C12H28BrN (I-4) by r2SCAN+rVV10 => 2p orbital population per C atom (occupied states) 3.1, mean energy of the filled carbon 2p states measured from the valence band edge -4.96 eV, 1s orbital population per H atom (occupied states) 0.7, mean energy of the filled hydrogen 1s states measured from the valence band edge -5.21 eV, 2p orbital population per N atom (occupied states) 2.6, mean energy of the filled nitrogen 2p states measured from the valence band edge -6.54 eV
Hf3TiN4 (R-3m) by HSE06 => calculated VBM–CBM gap 0.00 eV